Computed values

TiGaO₃ (titanium gallium oxide) in R3c, #161 by MACE-MPA-0 (machine-learned potential) => cell volume V (hexagonal axes) 316.7 Å³, number of formula units Z 6
Ca₂ScTaO₆ (calcium scandium tantalum oxide) in P4/mmm, #123 by GGA-PBE => cell volume V 130.8 Å³, number of formula units Z 1, volume per atom 13.08 Å³
In₄Te₅S in Cm, #8 by r²SCAN => cell volume V 720.0 Å³, number of formula units Z 2, volume per atom 36.00 Å³
In₄SnS₄ (indium tin sulfide) in Pa3̄, #205 by HSE06 => cell volume V 1986 Å³, number of formula units Z 8, volume per atom 27.58 Å³
Ca₄H₃F₅ in Pm, #6 by r²SCAN => cell volume V 144.8 Å³, number of formula units Z 1
Zn₆TeSe₅ in C2, #5 by r²SCAN => cell volume V (Z = 2) 515.4 Å³, volume per atom 21.47 Å³
magnesium metatitanate perovskite in Pnma, #62 by rigid-ion Morse (force field) => cell volume V (Z = 4) 201.6 Å³
TaPdGe (tantalum palladium germanide) in P6̄m2, #187 by r²SCAN => cell volume V (3 atoms) 46.98 Å³
IrRuGe (iridium ruthenium germanide) in P6̄2m, #189 by r²SCAN => cell volume V 131.1 Å³, number of atoms in the cell 9
zinc blende lead(II) telluride by LDA => cell volume V 356.8 Å³, number of formula units Z 4
zinc indium telluride in I4̄, #82 by PET-OMAD-S (machine-learned potential) => cell volume V 456.9 Å³, number of formula units Z 2
Y₃Si₂ (yttrium silicide) in P4/mbm, #127 by r²SCAN => cell volume V (Z = 2) 238.6 Å³
ordered SnTe₀.₁₂₅Se₀.₈₇₅ in Cm, #8 by r2SCAN+rVV10 => cell volume V 897.3 Å³, number of atoms in the cell 32
intermetallic Ni₂HfGa in Fm3̄m, #225 by r²SCAN => cell volume V 217.8 Å³, number of formula units Z 4
SnGe in F-43m by GGA-PBEsol => cell volume V 228.6 Å³, number of atoms in the cell 8, volume per atom 28.58 Å³
HfSnS₄ (hafnium tin sulfide) in Imma, #74 by GGA-PBE => cell volume V 580.5 Å³, number of atoms in the cell 24
intermetallic V₅Mo₇ in C2/m, #12 by r²SCAN => cell volume V 349.4 Å³, number of atoms in the cell 24
intermetallic BaAu in Pnma, #62 by PET-MAD-S 1.6 (machine-learned potential) => cell volume V (8 atoms) 265.5 Å³, volume per atom 33.18 Å³
GaAlS₃ (gallium aluminum sulfide) in Cc, #9 by r2SCANh => cell volume V 438.0 Å³, number of formula units Z 4
HfNiB₃ (hafnium nickel boride) in Cmcm, #63 by r²SCAN => cell volume V 185.2 Å³, number of formula units Z 4
intermetallic IrGa₂ in C2/m, #12 by PET-OMAD-S (machine-learned potential) => cell volume V 181.8 Å³, number of formula units Z 4
KNpTe₂ (potassium neptunium telluride) in R3̄m, #166 by r2SCAN+rVV10 => cell volume V (hexagonal axes, Z = 3) 441.7 Å³
titanium trialuminide in Cmmm, #65 by r²SCAN => cell volume V (Z = 2) 127.7 Å³, volume per atom 15.96 Å³
AgZn2AlO4 in I-42m by HISS => cell volume V 192.5 Å³, number of atoms in the cell 16, volume per atom 12.03 Å³